Calculations on Cd4 Pb2 S3 Se3 [P3m1] with DFT (r2SCAN) yield a unit cell volume of 362.9 Å³ and a number of formula units Z of 1.
Calculations on Al3 N4 Y1 [Pmmm] with PET-OMat-S (machine-learned potential) yield a cell volume V of 81.86 Å³ and a number of formula units Z of 1.